Calculated properties

## Sr2NiTiO5 (space group P4/mmm)
r2SCAN+rVV10 results
cell volume V (9 atoms): 110.7 Å³
volume per atom: 12.30 Å³

## O<sub>8</sub>SiSnZn<sub>4</sub> (space group F-43m)
PET-OMat-S (machine-learned potential) results
cell volume (56 atoms): 621.6 Å³

## GeSe2 (space group Pbcn)
PET-OMat-S (machine-learned potential) results
unit cell volume: 301.6 Å³
number of formula units Z: 4

## AsCl<sub>2</sub>Rb<sub>5</sub>Se<sub>4</sub> (space group Amm2)
r2SCAN+rVV10 results
cell volume V: 880.8 Å³
number of formula units Z: 2
volume per atom: 36.70 Å³

## SrCa7Mn6Ti2O24 (space group Amm2)
r2SCAN+U results
cell volume V: 850.4 Å³
number of formula units Z: 2

## MgRb<sub>2</sub>SnTe<sub>4</sub> (space group I-42m)
r2SCAN results
unit cell volume (Z = 2): 594.1 Å³

## AlGaP<sub>2</sub> (space group P-4m2)
PET-OMAD-S (machine-learned potential) results
conventional cell volume (4 atoms): 81.17 Å³
volume per atom: 20.29 Å³

## SnTe<sub>4</sub>Zn<sub>2</sub> (space group I-42m)
PET-OMAD-S (machine-learned potential) results
unit-cell volume (14 atoms): 431.7 Å³

## NiSn<sub>4</sub> (space group Ccce)
PBEsol results
conventional cell volume: 444.0 Å³
number of atoms in the cell: 20

## K<sub>2</sub>P<sub>2</sub>Pt (space group Cmcm)
r2SCAN results
volume of the conventional unit cell (20 atoms): 557.8 Å³
volume per atom: 27.89 Å³

## As<sub>16</sub>CdMg<sub>7</sub>Zn<sub>16</sub> (space group C2/m)
B3LYP results
cell volume V (80 atoms): 1622 Å³

## MoSSe (space group P-3m1)
PBE+D3(BJ) results
volume of the unit cell: 110.7 Å³
number of atoms in the cell: 6

## TiGe2TaO6 (space group Fm-3m)
SevenNet-l3i5 (machine-learned potential) results
volume of the conventional unit cell: 495.8 Å³
number of atoms in the cell: 40

## Bi<sub>2</sub>S<sub>3</sub>Sb<sub>2</sub> (space group R-3m)
rev-vdW-DF2 results
volume of the unit cell (hexagonal axes): 574.9 Å³
number of formula units Z: 3

## WMoO4 (space group Cmmm)
r2SCAN+U results
conventional cell volume: 141.4 Å³
number of formula units Z: 2
volume per atom: 11.78 Å³

## FePSc (space group Pnma)
r2SCAN results
unit cell volume (12 atoms): 173.4 Å³
volume per atom: 14.45 Å³

## LiO<sub>2</sub>Sc (space group Pnma)
SevenNet-0 (machine-learned potential) results
unit cell volume: 192.4 Å³
number of formula units Z: 4

## Bi<sub>3</sub>GaMn<sub>2</sub> (space group P-4m2)
PBEsol results
conventional cell volume (6 atoms): 129.3 Å³

## chalcopyrite GaInP<sub>2</sub> (space group I-42d)
PBEsol results
cell volume V: 361.3 Å³
number of formula units Z: 4

## FeRuSc<sub>10</sub> (space group P-1)
PBEsol results
volume of the conventional unit cell: 251.5 Å³
number of atoms in the cell: 12

## MnNiTe<sub>2</sub> (space group P-3m1)
SevenNet-0 (machine-learned potential) results
unit cell volume: 82.26 Å³
number of formula units Z: 1
volume per atom: 20.57 Å³

## La<sub>3</sub>Si<sub>2</sub>Zn<sub>4</sub> (space group P-62m)
OFR2 results
unit cell volume: 193.7 Å³
number of atoms in the cell: 9
volume per atom: 21.52 Å³

## AgCuSiTe<sub>4</sub>Zn (space group I-4)
HSE06 results
cell volume: 455.9 Å³
number of formula units Z: 2

## Mg<sub>2</sub>Pd (space group Fm-3m)
PBE results
unit cell volume: 252.7 Å³
number of atoms in the cell: 12